First-principles data

PBEsol predicts that Pb2SeTe in P-3m1 has a unit cell volume (16 atoms) of 610.5 Å³ and a volume per atom of 38.16 Å³.
r2SCAN gives Na3PO4 (trisodium phosphate) in Pnma a cell volume V of 438.5 Å³, a number of atoms in the cell of 32 and a volume per atom of 13.70 Å³.
r2SCAN gives Zr2Sc6N7 in Fm-3m a conventional cell volume (Z = 4) of 742.2 Å³.
vdW-DF-cx predicts that ZnB12O24H10 in P21/c has a unit cell volume (Z = 2) of 837.5 Å³.
r2SCAN predicts that Zr2BN in P63/mmc has a volume of the conventional unit cell of 207.7 Å³, a number of atoms in the cell of 16 and a volume per atom of 12.98 Å³.
PBEsol predicts that Sn14SiC in I-42m has a volume of the unit cell (32 atoms) of 981.7 Å³.
PBEsol gives GaAlIn2Se6 in P1 a volume of the unit cell (10 atoms) of 265.0 Å³.
PBEsol gives AlGaSb2 in R3m a cell volume (hexagonal axes) of 347.4 Å³, a number of formula units Z of 3 and a volume per atom of 28.95 Å³.
r2SCAN predicts that LuAgNaF5 in Pmc21 has a volume of the unit cell of 207.2 Å³, a number of formula units Z of 2 and a volume per atom of 12.95 Å³.
PBE gives Ag2BaGeSe4 in I222 a unit cell volume (Z = 2) of 446.9 Å³.
MACE-MPA-0 (machine-learned potential) gives ZrTi5Ga2O2 in Amm2 a conventional cell volume of 283.8 Å³ and a number of atoms in the cell of 20.
LDA predicts that rhombohedral tungsten disulfide has a volume of the unit cell (hexagonal axes) of 153.6 Å³ and a number of formula units Z of 3.
r2SCAN predicts that Ru2FeW3C in Fd-3m has a volume of the conventional unit cell of 1464 Å³ and a number of formula units Z of 16.
PBE gives ScGaAl2N4 in P3m1 a volume of the conventional unit cell (8 atoms) of 95.13 Å³ and a volume per atom of 11.89 Å³.
PET-OMat-S+D3(BJ) (machine-learned potential) predicts that MgCdSeTe in R3m has a unit cell volume (hexagonal axes) of 363.0 Å³ and a number of atoms in the cell of 12.
PET-OMat-S (machine-learned potential) gives MgLi2Br4 in Cmmm a unit cell volume (14 atoms) of 340.2 Å³.
r2SCAN predicts that AuZrF6 in Fm-3m has a conventional cell volume (Z = 4) of 618.5 Å³.
LAK predicts that TaWMo3 in I4mm has a conventional cell volume (10 atoms) of 167.3 Å³.
PBE+D3(BJ) gives GaIn2AlO6 in R3 a unit cell volume (hexagonal axes) of 331.8 Å³ and a number of formula units Z of 3.
PET-OMAD-S (machine-learned potential) predicts that NbNaS3 in Amm2 has a cell volume of 222.4 Å³ and a number of atoms in the cell of 10.
r2SCAN predicts that Al6NbZr in Cmmm has a cell volume V (16 atoms) of 265.0 Å³.
PET-OMat-S (machine-learned potential) gives Ti5WCo4 in P4/mmm a volume of the unit cell (10 atoms) of 138.1 Å³.
PBEsol+D3(BJ) predicts that CuGeSb in P213 has a unit-cell volume (12 atoms) of 219.0 Å³.
PBE predicts that GaIn5P6 in P-4m2 has a volume of the conventional unit cell of 305.6 Å³ and a number of atoms in the cell of 12.